Q: What does DFT (r2SCAN) give for Li2NpPuN4 (I-4m2)?
A: The modulus of the Np atomic spin moment with SO coupling is 1.21 μB, the modulus of the Pu atomic spin moment with SO coupling is 3.23 μB, the modulus of the N atomic spin moment with SO coupling is 0.13 μB and the total spin moment M$_{spin}$ with spin–orbit coupling (SOC) is 4.75 μB per formula unit.

Task: estimate the r2SCAN+rVV10 result for amorphous Al86Hf14 oxynitride with 26% N (remark: a learned potential made the glass).
Answer: ρ 4.374 g/cm3, elastic modulus 180.701 GPa, mean cation coordination number 4.606, average bond length 1.885 Å and per-atom formation energy -2.757 eV per atom